RbLaV2O7 in P4/mmm, no. 123
functional: PBE+U
magnetic moment: 0.00 μB per formula unit

GdPd2Ga in Pnma, no. 62
functional: DFT (r2SCAN)
total spin moment: 7.33 μB per formula unit

CoVO4 in C2/m
functional: r2SCAN+U+rVV10
magnetic moment per formula unit: 0.00 μB

LaAcN2 in Pc, no. 7
functional: r2SCAN+rVV10
total spin moment: 0.00 μB per formula unit

TaCo2Al in Fm-3m, no. 225
functional: v2-sregTM
magnetic moment: 2.0 μB/formula unit

LuInF6 in Pmn21, no. 31
functional: DFT (r2SCAN)
magnetic moment per formula unit: 0.00 μB

Cu2FeTiSe4 in I-42m, no. 121
functional: DFT-LDA
net moment: 0.00 μB/formula unit

Fr2CrVS4 in Fddd
functional: r2SCAN+rVV10
magnetic moment: 0.00 μB per formula unit

Pd6Cu2AsS in P2, no. 3
functional: hybrid DFT (HSE06)
net moment: 0.00 μB/formula unit

KPrCdSe3 in Cmcm, no. 63
functional: hybrid DFT (HSE06)
remark: another spin order may be lower
total spin moment: 2.00 μB/formula unit

RaTiN2 in P4/nmm
functional: r2SCAN+rVV10
net moment: 0.00 μB per formula unit

NiCoMoS4 in P-42m, no. 111
functional: r2SCAN+rVV10
total spin moment: 2.98 μB/formula unit

DyNiIn2 in Cmcm, no. 63
functional: WC
remark: another spin order may be lower
net moment: 4.83 μB per formula unit

CsCl-type HfRu
functional: r2SCANh
magnetic moment: 0.00 μB per formula unit

Li2LaRh in Fm-3m, no. 225
functional: r2SCANh
total magnetic moment per formula unit: 0.00 μB

ScHf in P-6m2
functional: DFT (r2SCAN)
remark: the magnetic order is undecided
net magnetic moment: 0.2 μB/formula unit

CsSc3S4 in R-3m
functional: r2SCAN+rVV10
magnetic moment per formula unit: 0.00 μB

PbCO3 in R3m
functional: DFT (r2SCAN)
net moment: 0.00 μB per formula unit

Y6FeGe2 in P-62m, no. 189
functional: DFT (r2SCAN)
net magnetic moment: 0.97 μB/formula unit

CaFe3Cr4O12 in Im-3, no. 204
functional: DFT (r2SCAN)
remark: another spin order may be lower
total spin moment: 4.0 μB/formula unit

Zr3PbSnC2 in P2/m
functional: DFT (r2SCAN)
total magnetic moment: 0.00 μB per formula unit

Sr2YGaO5 in Cc, no. 9
functional: r2SCAN+U
magnetic moment: 0.00 μB per formula unit

tantalum(V) oxide (Ta2O5) in I-4, no. 82
functional: hybrid DFT (HSE06)
magnetic moment: 0.00 μB/formula unit

V72Ge23AsN24 in Fmm2, no. 42
functional: DFT (r2SCAN)
remark: the magnetic order is undecided
net moment: 1.22 μB/formula unit

La3Cu2 in I4/mmm, no. 139
functional: DFT (r2SCAN)
magnetic moment: 0.00 μB/formula unit

Co3Si in Cmcm
functional: DFT (r2SCAN)
net moment: 3.41 μB/formula unit

Ti2Be2Ga in Cmmm
functional: DFT (r2SCAN)
magnetic moment per formula unit: 0.00 μB

TlReF6 in R-3m
functional: DFT (r2SCAN)
net magnetic moment: 2.0 μB per formula unit

BaGeTeO6 in P312, no. 149
functional: r2SCANh
total magnetic moment: 0.00 μB per formula unit

LiSbO3 in Pnna
functional: r2SCAN+rVV10
net magnetic moment: 0.00 μB per formula unit

CoRhIn2O8 in P-1, no. 2
functional: PBEsol+SOC
remark: another spin order may be lower
net magnetic moment: 2.00 μB/formula unit

MnRu2Li in Fm-3m, no. 225
functional: MS-B86bl
remark: not the ground state
net moment: 1.99 μB/formula unit